{"formula": "monoclinic Cu8AgAu intermetallic", "sg": "P2/m, monoclinic", "xc": "PBEsol", "enthalpy of formation [eV per atom]": 0.07}
{"formula": "cubic strontium rhodium germanide Sr3Rh4Ge4", "sg": "I-43m, cubic", "xc": "r2SCAN", "real part of the relative permittivity at 633 nm": -0.67, "absorptive part ε_2 of the complex permittivity for 633 nm light": 13}
{"formula": "HfZrSi", "sg": "P4/nmm", "xc": "HSE06", "enthalpy of formation [eV per atom]": -0.65}
{"formula": "InGa7Se7S", "sg": "P3m1", "xc": "r2SCAN+D3(BJ)", "enthalpy of formation [eV per atom]": -0.68}
{"formula": "triclinic BaRh2(P2O7)2", "sg": "P-1, triclinic", "xc": "r2SCAN", "calculated band gap [eV]": 2.12}
{"formula": "hexagonal lanthanum(III) oxide", "sg": "P-3m1, trigonal", "case": "substitutional carbon on the oxygen site (C_O)", "xc": "HSE06", "remark": "the host may rearrange around C_O(+4)", "metastable trap level E_t − E_v (+5/+4) [eV]": 1.63, "metastable trap depth E_c − E_t (+5/+4) [eV]": 3.68, "metastable trap level E_t − E_v (+4/+3) [eV]": 3.20, "metastable trap depth E_c − E_t (+4/+3) [eV]": 2.11}
{"formula": "monoclinic Sr2Ca2Zn2P2BiSb", "sg": "Cm, monoclinic", "xc": "CAM-B3LYP+SOC", "calculated minimum direct band gap [eV]": 2.858}
{"formula": "orthorhombic strontium bismuth sulfide Sr4Bi2S", "sg": "Cmce, orthorhombic", "case": "p-type conduction", "xc": "r2SCAN + spin-orbit coupling", "remark": "The undoped crystal's own electrons and holes change the coefficient by 10 μV/K or more up to 10¹⁸ per cm³ at 900 K, and the second set's often at heavier doping and lower temperature too. Those values hang on the gap, and on giving electrons and holes the same relaxation time. r2SCAN usually makes a gap too narrow. HSE06 gives these bands a gap of 0.62 eV", "Seebeck coefficient α for a doping density of 1e+18/cm³ at 300 K [μV K⁻¹]": 362, "Seebeck coefficient α for a doping density of 1e+19/cm³ at 300 K [μV K⁻¹]": 186, "Seebeck coefficient α for a doping density of 1e+20/cm³ at 300 K [μV K⁻¹]": 85, "Seebeck coefficient α for a doping density of 1e+21/cm³ at 300 K [μV K⁻¹]": 32}
{"formula": "Rb2AgCl2F2", "sg": "I4/mmm", "xc": "r2SCAN", "enthalpy of formation [eV per atom]": -1.94}
{"formula": "hexagonal hafnium telluride HfTe", "sg": "P-6m2, hexagonal", "xc": "r2SCAN", "percentage of solar radiation absorbed by an opaque slab [%]": 52, "visible light transmittance of a 10 nm film [%]": 29, "hyperbolic spectral bandwidth Δ(ħω) [eV]": 0.00, "absorptive part ε_2 of the interband dielectric function averaged from 800 to 2500 nm": 20}
{"formula": "hexagonal titanium tantalum boride Ti2TaB6", "sg": "P6/mmm, hexagonal", "xc": "r2SCAN", "electrical resistivity at 300 K [μΩ cm]": 5.3}
{"formula": "cubic NbRu2Cu intermetallic", "sg": "Fm-3m, cubic", "xc": "PET-MAD-S 1.6 (machine-learned potential)", "G_VRH [GPa]": 72.68, "VRH-averaged elastic modulus E [GPa]": 194.9, "elastic stiffness constant C11 [GPa]": 275.9, "elastic stiffness constant C12 [GPa]": 168.4, "elastic stiffness constant C44 [GPa]": 88.91, "VRH Poisson's ratio": 0.341}
{"formula": "TiAl(110) (P4/mmm)/Co2B(101) (I4/mcm) interface", "xc": "r2SCAN+rVV10", "ideal work of separation [J/m²]": 4.35, "closest atomic contact across the interface [angstrom]": 2.23, "contact potential difference Φ(TiAl) − Φ(Co2B) [eV]": -0.306}
{"formula": "rhombohedral manganese chromium tin oxide MnCr2SnO6", "sg": "R3, rhombohedral", "xc": "HSE06", "maximum absolute local magnetic moment on Mn (atomic-sphere integration) [μB]": 4.16, "maximum absolute local magnetic moment on Cr (atomic-sphere integration) [μB]": 2.49}
{"formula": "Au(111) (Fm-3m)/BiVO4(010) (Pbcn) interface, fit 2", "xc": "r2SCAN+rVV10", "closest atomic contact across the interface [angstrom]": 2.39, "interfacial dipole [eV]": 0.0134}
{"formula": "cubic Fe2HfSn intermetallic", "sg": "Fm-3m, cubic", "xc": "r2SCAN", "DOS at E_F with SOC [per eV per atom]": 0.57}
{"formula": "monoclinic thulium sulfide Tm5S7", "sg": "C2/m, monoclinic", "xc": "r2SCAN", "C46 [GPa]": -0.1}
{"formula": "quaternary Heusler MnFeCoSi", "xc": "r2SCAN", "density of states at the Fermi level [per eV per atom]": 0.65}
{"formula": "orthorhombic NiCuAu intermetallic", "sg": "Cmcm, orthorhombic", "xc": "r2SCAN", "partial DOS of Ni 3d states at E_F per eV and Ni atom": 1.05, "partial DOS of Cu 3d states at E_F per eV and Cu atom": 0.13, "partial DOS of Au 5d states at E_F per eV and Au atom": 0.14}
{"formula": "hexagonal lanthanum neptunium bromide LaNpBr6", "sg": "P-6, hexagonal", "xc": "r2SCAN+rVV10 shifted to the HSE06 gap", "static index of refraction (electronic only)": 1.95, "high-frequency relative permittivity": 3.80, "n at 589 nm": 1.99, "Δn (long-wavelength limit)": 0.042, "optical birefringence at 589 nm": 0.046, "Abbe no.": 38}
{"formula": "ZnGaAlS2O2", "sg": "C2", "xc": "MS-PBEl", "electron band mass [mₑ]": 0.31}
{"formula": "RbMgNpTe3", "sg": "Cmcm", "xc": "r2SCAN+rVV10 shifted to the HSE06 gap", "calculated onset–gap separation (E_onset − E_gap) [eV]": 0.19, "η_max of an ideal 0.5 μm thick solar cell (direct transitions only) [%]": 22.0}
{"formula": "triclinic BiIn4Sb3O16", "sg": "P-1, triclinic", "case": "carriers: electrons", "xc": "HSE06", "smallest vertical energy difference, up to 5 eV, between the electron band and the next band near the conduction band edge in HSE06 [eV]": 2.82}
{"formula": "CaNb2O6", "sg": "Pbam", "xc": "r2SCAN", "number of electrons in occupied 4d states per Nb atom": 2.5, "centre of gravity of the occupied Nb 4d states with respect to the top of the valence band [eV]": -3.69, "number of electrons in occupied 2p states per O atom": 4.9, "centre of gravity of the occupied O 2p states with respect to the top of the valence band [eV]": -2.26}
{"formula": "theta-aluminium oxide", "case": "complex formed by an aluminum vacancy and substitutional magnesium on the aluminum site (V_Al–Mg_Al)", "xc": "r2SCAN", "remark": "Mg_Al–v_Al can rearrange into a lower defect", "pairing energy ((Mg_Al-V_Al)^-1 from Mg_Al^-1 + V_Al^0, > 0 is attractive) [eV]": -0.05, "pairing energy ((Mg_Al-V_Al)^-2 from Mg_Al^-1 + V_Al^-1, > 0 is attractive) [eV]": -0.28}
{"formula": "tetragonal calcium copper tin sulfide CaCu2SnS4", "sg": "I-42m, tetragonal", "xc": "r2SCAN", "remark": "signs depend on the cell's orientation", "piezo coefficient d14 [pC/N]": -20.8, "piezo coefficient d36 [pC/N]": -16.3}
{"formula": "monoclinic rubidium scandium plutonium oxide Rb2ScPu3O12", "sg": "C2, monoclinic", "xc": "r2SCAN", "enthalpy of formation [eV per atom]": -2.66}
{"formula": "tetragonal thallium silver gallium sulfide TlAg2GaS4", "sg": "I-4, tetragonal", "xc": "r2SCAN", "hole effective mass in the ab plane [mₑ]": 1.2, "effective mass of holes in the c direction [mₑ]": 0.88}
{"formula": "tetragonal niobium tetratelluride", "sg": "P4/mcc, tetragonal", "case": "p-type conduction", "xc": "HSE06 + spin-orbit coupling", "Seebeck coefficient α for a doping density of 1e+18/cm³ at 300 K [μV K⁻¹]": -7, "Seebeck coefficient α for a doping density of 1e+19/cm³ at 300 K [μV K⁻¹]": -7, "Seebeck coefficient α for a doping density of 1e+20/cm³ at 300 K [μV K⁻¹]": -7, "Seebeck coefficient α for a doping density of 1e+21/cm³ at 300 K [μV K⁻¹]": -8}
{"formula": "InP(110) (F-43m)/CaS(100) (Fm-3m) stack", "xc": "r2SCAN+rVV10 with HSE06 band edges", "valence band offset of InP with respect to CaS [eV]": 1.28, "conduction band offset of InP with respect to CaS [eV]": -0.733}
{"formula": "BaRhSn5", "sg": "P4/mmm", "xc": "r2SCAN", "imaginary dielectric function ε_2 (interband only) at 0.5 eV": 73, "imaginary dielectric function ε_2 (interband only) at 0.75 eV": 64, "imaginary dielectric function ε_2 (interband only) at 1 eV": 56, "imaginary dielectric function ε_2 (interband only) at 1.25 eV": 39, "imaginary dielectric function ε_2 (interband only) at 1.5 eV": 33, "imaginary dielectric function ε_2 (interband only) at 2 eV": 26}
{"formula": "monoclinic Ag5Al6 intermetallic", "sg": "C2/m, monoclinic", "xc": "r2SCAN", "enthalpy of formation [eV per atom]": -0.01}